Calculated properties

* B8 MgTe, (11-20) facet, 8.4 Å thick film: DFT-r2SCAN surface formation energy 0.24 J/m^2
* Sr2Zn2In2GaSn3 (C2): DFT-PBEsol lowest optical-branch frequency at the BZ center (negative for an imaginary mode) 23.79 cm-1